Q: What does PET-MAD-S 1.6 (machine-learned potential) give for MgPb<sub>2</sub>SSe<sub>2</sub> (Cmc2<sub>1</sub>)?
A: The lowest optical phonon at the zone centre (negative if imaginary) is 34.49 cm⁻¹.

Q: What does MS2 give for Ti<sub>6</sub>C (P-31m)?
A: The volume is 16 Å³/atom.

Task: estimate the r²SCAN result for SrScSi<sub>4</sub>N<sub>7</sub> (P6<sub>3</sub>mc).
Answer: rms displacement along one axis at 298 K (Sr) 0.082 Å, rms displacement along one axis at 298 K (Sc) 0.058 Å, rms displacement along one axis at 298 K (Si) 0.053 Å and rms displacement along one axis at 298 K (N) 0.069 Å

Task: estimate the evGW0@r²SCAN result for B<sub>4</sub>SbAsP<sub>2</sub> (Pm) (+4.5% shear strain between [010] and [001]).
Answer: calculated band gap 1.0 eV

Q: What does PET-OMAD-S (machine-learned potential) give for MgLa2Al (Fm-3m) (on the lattice of MgY2Al)?
A: The lowest optical phonon at the zone centre (negative if imaginary) is 123.3 cm⁻¹.

Task: estimate the r²SCAN+U result for Cs3MnF7 (P4/mbm).
Answer: energy above hull 0.0 meV/atom and density 4.49 g/cm³

Task: estimate the r²SCAN result for SrAgIn (Imm2).
Answer: field gradient Vzz (Ag) 9.17 ×10²¹ V/m², field gradient's asymmetry (Ag) 0.34, field gradient Vzz (In) 3.20 ×10²¹ V/m², field gradient's asymmetry (In) 0.41, quadrupole coupling size (In) 59.7 MHz and highest NQR line (In) 9.81 MHz

Q: What does HSE06 give for FeInO<sub>2</sub>Cl<sub>2</sub> (Pmm2)?
A: The calculated least direct gap is 3.46 eV.